DFT results

## VSiO4 (space group I41md)
r²SCAN results
unit cell volume: 210.3 Å³
number of formula units Z: 4
volume per atom: 8.761 Å³

## Ag1 Ca1 Sc1 Te3 (space group Cmcm)
r2SCAN+rVV10 results
volume of the conventional unit cell (Z = 4): 660.0 Å³

## Se1 Te1 W1 (space group P-6m2)
LDA results
volume of the unit cell (6 atoms): 129.6 Å³

## Fe4 Ta1 Ti1 (space group F-43m)
SevenNet-0 (machine-learned potential) results
volume of the conventional unit cell: 307.6 Å³
number of atoms in the cell: 24